Computed values

BiYb2Rb2P (P4mm) / r2SCAN+rVV10 / electron effective mass in the ab plane 0.86 mₑ / effective electron mass in the c direction 0.54 mₑ
ScHgCl3 (R-3) / r2SCAN+rVV10 / electron effective mass in the ab plane 3.0 mₑ / effective electron mass in the c direction 16 mₑ
Na2Mg5P4O16 (P-1) / r2SCAN / electron effective mass m* along a direction tilted 29° from the reciprocal axis a* 0.47 mₑ / effective electron mass at 12° to the [101] direction 0.48 mₑ / electron effective mass at 16° from the normal to the ac plane 0.50 mₑ
TaGaOBr4 (C2) / r2SCAN+rVV10 / effective electron mass in the c direction 0.39 mₑ / electron mass parallel to the b-axis 1.5 mₑ
AuNa2H5 (I4mm) / r2SCAN / electron effective mass in the ab plane 0.54 mₑ / effective electron mass in the c direction 0.36 mₑ
Fr2SeI4 (I4/mmm) / r2SCAN+rVV10 / electron effective mass in the ab plane 0.39 mₑ
RuCrSr2O6 (C2/m) / r2SCAN+U / electron mass parallel to the b-axis 1.6 mₑ / electron effective mass at 11° from the c axis 1.7 mₑ / electron effective mass m* along a direction tilted 11° from the reciprocal axis a* 2.1 mₑ
K2ZnCr4O14·2H2O (P-1) / r2SCAN / effective electron mass at 6° to the [1−10] direction 6.3 mₑ / effective electron mass at 2° to the [110] direction 6.6 mₑ
Fr2GeCl4 (I4/mmm) / r2SCAN+rVV10 / electron effective mass in the ab plane 0.23 mₑ / effective electron mass in the c direction 9.5 mₑ
AcFePoO6 (P-31c) / r2SCAN+U / electron effective mass in the ab plane 0.70 mₑ / effective electron mass in the c direction 1.4 mₑ
BiPbO2F (P3m1) / r2SCAN+rVV10 / electron effective mass in the ab plane 0.50 mₑ / effective electron mass in the c direction 0.35 mₑ
Cu3(SeO3)2F2 (C2/m) / r2SCAN+rVV10 / electron mass parallel to the b-axis 5.1 mₑ / effective electron mass at 7° to the [10−1] direction 40 mₑ
LiCoSe2O8 (C2/m) / r2SCAN+U / electron m* (∥ a) 4.3 mₑ / electron mass parallel to the b-axis 7.9 mₑ
UAuCsS3 (Cmcm) / r2SCAN+rVV10 / effective electron mass in the c direction 1.2 mₑ / electron m* (∥ a) 5.0 mₑ / electron mass parallel to the b-axis 40 mₑ
C4H5ON2Br (P-1) / r2SCAN+rVV10 / electron effective mass m_e* at 19° from a 2.3 mₑ / electron effective mass at 10° from the c axis 7.1 mₑ / electron effective mass at 5° from the normal to the ac plane 25 mₑ
LiRb2GeBr5 (Cmc2_1) / r2SCAN+rVV10 / electron m* (∥ a) 0.28 mₑ / effective electron mass in the c direction 1.9 mₑ
Cd(OH)2 (P-3m1) / r2SCAN+rVV10 / electron effective mass in the ab plane 0.30 mₑ / effective electron mass in the c direction 0.46 mₑ
PaMn2Tl3Te6 (C2/m) / r2SCAN+rVV10 / effective electron mass at 17° to the [10−1] direction 48 mₑ
HgMnS4C4N4 (I-4) / r2SCAN / electron effective mass in the ab plane 2.5 mₑ / effective electron mass in the c direction 5.0 mₑ
ferric selenate (R-3) / r2SCAN+U / electron effective mass in the ab plane 12 mₑ
AgNa5S3 (C2/c) / r2SCAN / electron effective mass at 4° from the c axis 0.26 mₑ / electron mass parallel to the b-axis 0.29 mₑ / electron effective mass m* along a direction tilted 4° from the reciprocal axis a* 0.30 mₑ
ErNdLi2Se4 (P2/m) / r2SCAN / electron mass parallel to the b-axis 0.41 mₑ / m_e* at 6° from the ab-plane normal 0.44 mₑ / electron effective mass m_e* at 6° from a 0.60 mₑ
PdCs4As2S8 (P-1) / r2SCAN+rVV10 / effective electron mass at 2° to the [10−1] direction 1.7 mₑ / effective electron mass at 18° to the [101] direction 27 mₑ
CaPuGe2O7 (C2) / r2SCAN / electron effective mass at 23° from the c axis 31 mₑ / electron mass parallel to the b-axis 47 mₑ
cobalt phosphoselenide (Pca2_1) / r2SCAN / electron m* (∥ a) 1.4 mₑ / electron mass parallel to the b-axis 1.6 mₑ / effective electron mass in the c direction 1.9 mₑ
rutile hafnium(IV) oxide (P4_2/mnm) / r2SCAN / electron effective mass in the ab plane 1.1 mₑ / effective electron mass in the c direction 0.66 mₑ
ordered AgGa0.5Al0.5O2 (P-3m1) / r2SCAN / electron effective mass in the ab plane 0.63 mₑ / effective electron mass in the c direction 0.27 mₑ
FeMn3RbO8 (Cm) / r2SCAN+U / electron mass parallel to the b-axis 2.9 mₑ / electron m* (∥ a) 6.3 mₑ
CaZrGe2O7 (C2) / r2SCAN / electron effective mass at 20° from the c axis 0.45 mₑ / electron effective mass m* along a direction tilted 20° from the reciprocal axis a* 0.54 mₑ / electron mass parallel to the b-axis 0.64 mₑ
BaHgSbH (P3m1) / r2SCAN+rVV10 / electron effective mass in the ab plane 0.032 mₑ / effective electron mass in the c direction 0.32 mₑ
Li2FrP (Pmmn) / r2SCAN+rVV10 / effective electron mass in the c direction 0.20 mₑ / electron mass parallel to the b-axis 0.22 mₑ / electron m* (∥ a) 0.31 mₑ
Bi2Rb3SbTe6 (C2/m) / r2SCAN+rVV10 / electron m* (∥ a) 0.13 mₑ / electron mass parallel to the b-axis 0.13 mₑ / electron effective mass perpendicular to the ab plane 1.3 mₑ